DFT results

When AgCuO2 in P21/c is calculated with r2SCAN, the 46 component of the elastic stiffness tensor in Voigt notation is -13.5 GPa.
When the NbGe2 (10-10)/MgF2 (110) interface is calculated with r²SCAN+rVV10 with HSE06 band edges (remark: this method failed a lab check: a barrier's change between two metals on one substrate), the Schottky barrier height for electrons is 2.09 eV and the Schottky barrier height for holes is 7.55 eV.
We ran r2SCAN on tetragonal MgPdPt4As in P4/mmm, No. 123 and found that its R at λ = 450 nm is 64 %, its R at λ = 550 nm is 66 %, its R at λ = 633 nm is 60 % and its R at λ = 650 nm is 59 %.
We ran r2SCAN on tetragonal Ti2Mn2RhIrGa2 in P-4m2, No. 115 and found that its ΔE_hull is 44 meV atom⁻¹, its cohesive energy per atom is 4.87 eV per atom, its theoretical density is 9.25 g cm⁻³ and its E_form (SOC) is -0.608 eV per atom.